Within PET-MAD-S 1.6 (machine-learned potential), MoSiC2 in R3m is found to have a conventional cell volume (hexagonal axes) of 138.1 Å³ and a number of formula units Z of 3.
PbSiO₄ in #31 was studied in MACE-MPA-0 (machine-learned potential), where its conventional cell volume (Z = 2) equals 133.7 Å³.